First-principles data

When GaHf3N2 (P63/mmc) is calculated with r2SCAN, for the best-conducting or the mean polarisation (remark: above a zero of ε1 at 0.42 eV that is too damped to count), the lowest plasmon energy ħω_p (highest-conductivity or averaged polarization) is 15.81 eV.
When BaAgP3O9 (P2_12_12_1, orthorhombic) is calculated with HSE06, the calculated electronic band gap is 5.13 eV.
When GdCoH3 (Cmcm) is calculated with r2SCAN, the formation enthalpy is -0.51 eV atom⁻¹.
We ran r2SCAN on neutral lithium at an interstitial site in A-type promethium sesquioxide (30-site supercell) (remark: 4f levels left out) and found that its calculated widest band gap in the vicinity of the Fermi level is 3.557 eV and its calculated energy separation between the highest filled and lowest empty states is 0.000 eV.
When ScGeSbO6 (P4_2nm, tetragonal) is calculated with r2SCAN, the 3d orbital population per Sc atom (occupied states) is 1.1, the Sc 3d-band center vs. VBM (occupied states) is -3.18 eV, the 4s orbital population per Ge atom (occupied states) is 0.6, the Ge 4s-band center vs. VBM (occupied states) is -8.09 eV, the 4p orbital population per Ge atom (occupied states) is 0.9 and the Ge 4p-band center vs. VBM (occupied states) is -4.96 eV.
We ran r2SCAN on Zr2Ni9Sn (P4/mmm, tetragonal) and found that its reflectance at 450 nm is 55 %, its reflectance at 550 nm is 61 %, its reflectance at 633 nm is 66 % and its reflectance at 650 nm is 66 %.
When the oxygen self-interstitial in Li2Ti6O13 (lithium hexatitanate) (C2/m, monoclinic) is calculated with r2SCAN with HSE06 band edges, the (+1/0) level relative to the valence band maximum is 1.59 eV, the (+1/0) level's depth below the conduction band minimum is 3.04 eV, the (0/−2) level relative to the valence band maximum is 2.44 eV and the (0/−2) level's depth below the conduction band minimum is 2.19 eV.
We ran r2SCAN+U on Cs2MgVF6 (Fm-3m, cubic) and found that its ΔE_hull is 26 meV atom⁻¹ and its D_calc is 4.98 g cm⁻³.
When carbon on the oxygen site in SrTe3O8 (P4_2/m, tetragonal) (Wyckoff site 8k, x = 0.19, y = 0.59, z = 0.19) is calculated with r2SCAN with HSE06 band edges (remark: further charges may be stable), the (+1/0) level relative to the valence band maximum is 2.21 eV and the (+1/0) level's depth below the conduction band minimum is 1.51 eV.
When copper on the zinc site in MgCdZn2S4 (I-42m, tetragonal) (1-in-8 replacement) is calculated with r2SCAN+D3(BJ)-ATM, the net magnetic moment of the simulation cell (spin only) is 1 μ_B and the largest atomic spin magnetic moment is 0.386 μ_B.
We ran r2SCAN and HSE06 on Y2MnO2Se2 (P-4m2, tetragonal) and found that its ε_∞ is 5.56, its ionic dielectric constant is 11.2, its refractive index is 2.36, its birefringence magnitude is 0.124, its reflectance in the transparent region below the gap is 0.164 and its optical polarizability is 19.2 Å³ per formula unit.
We ran r2SCAN+rVV10 shifted to the HSE06 gap on InTa4Te6Se2 (Imm2, orthorhombic) and found that its refractive index n along [100] at λ = 589 nm is 3.48, its refractive index n along [010] at λ = 589 nm is 3.09 and its n_c(589 nm) is 3.63.